Simulation summary

| Compound | Space group | Case | Theory | Remark | Result |
|---|---|---|---|---|---|
| monoclinic Zn3O9S2 | P2_1/m, No. 11 | Li at the Zn position, crystallographic site 2e, x/a = 0.37, y/b = 0.25, z/c = 0.26 | r2SCAN with HSE06 band edges | further charges may be stable | (0/-) defect level above the top of the valence band 1.32 eV; (0/-) defect level below the bottom of the conduction band 4.30 eV |
| B4 ZnO | - | defect pair of Sn at the Zn position and Al at the Zn position | DFT-HSE06 | - | (3+/+) defect level above the top of the valence band 2.01 eV; (3+/+) defect level below the bottom of the conduction band 0.52 eV |
| monoclinic ZnGaInO4 | P2/m, No. 10 | defect pair of a Zn vacancy and Hf at the In position, ordered alloy phase | DFT-r2SCAN | the host may rearrange around Hf_In–v_Zn(+1) | (+/-) defect level above the top of the valence band 0.01 eV |
| triclinic Ga3ZnON3 | P1, No. 1 | Si at the Ga position, at (0.16, 0.83, 0.75), Wyckoff 1a | DFT-HSE06 | further charges may be stable | (+/0) defect level above the top of the valence band 2.58 eV; (+/0) defect level below the bottom of the conduction band 0.03 eV |
| w-AlN | - | Ta at the Al position | r2SCAN with HSE06 band edges | - | (2+/+) defect level above the top of the valence band 3.46 eV; (2+/+) defect level below the bottom of the conduction band 2.14 eV; (+/0) defect level above the top of the valence band 4.14 eV; (+/0) defect level below the bottom of the conduction band 1.46 eV; (0/-) defect level above the top of the valence band 5.48 eV; (0/-) defect level below the bottom of the conduction band 0.12 eV |
| monoclinic PtP2S6 | C2, No. 5 | Br at the S position, 4c position, (x, y, z) = (0.24, -0.0, 0.76) | DD-RSH-CAM | - | (+/0) defect level above the top of the valence band 0.85 eV; (+/0) defect level below the bottom of the conduction band 1.24 eV; (0/-) defect level above the top of the valence band 1.82 eV; (0/-) defect level below the bottom of the conduction band 0.27 eV |
| tetragonal ordered Mg0.25Cd0.75Te | I-42m, No. 121 | interstitial H | r2SCAN+rVV10 with HSE06 band edges | - | (+/-) defect level above the top of the valence band 1.14 eV; (+/-) defect level below the bottom of the conduction band 0.87 eV |
| monoclinic Ca4LaO10B3 | Cm, No. 8 | Ca vacancy, Wyckoff site 4b, x = 0.13, y = 0.32, z = 0.34 | r2SCAN with HSE06 band edges | further charges may be stable | (-/2-) defect level above the top of the valence band 2.08 eV; (-/2-) defect level below the bottom of the conduction band 3.98 eV |
| chalcopyrite Ga2AsP | I-42d | As on Ga's site | r2SCAN with HSE06 band edges | - | (2+/+) defect level above the top of the valence band 0.47 eV; (2+/+) defect level below the bottom of the conduction band 1.59 eV; (+/0) defect level above the top of the valence band 0.90 eV; (+/0) defect level below the bottom of the conduction band 1.15 eV; (0/-) defect level above the top of the valence band 1.81 eV; (0/-) defect level below the bottom of the conduction band 0.24 eV |
| anhydrite II (CaSO4) | - | interstitial H | r2SCAN with HSE06 band edges | - | (+/-) defect level above the top of the valence band 4.29 eV; (+/-) defect level below the bottom of the conduction band 3.80 eV |
| tetragonal CdCuAgSiTe4 | I-4, No. 82 | Ag-on-Cd antisite defect | DFT-HSE06 | - | (0/-) defect level above the top of the valence band 0.04 eV; (0/-) defect level below the bottom of the conduction band 1.13 eV |
| tetragonal SnBeAg2Se4 | I-4, No. 82 | Ag vacancy, at (0, 0, 0), Wyckoff 2a | r2SCAN+rVV10 with HSE06 band edges | - | (0/-) defect level above the top of the valence band 0.06 eV; (0/-) defect level below the bottom of the conduction band 1.37 eV |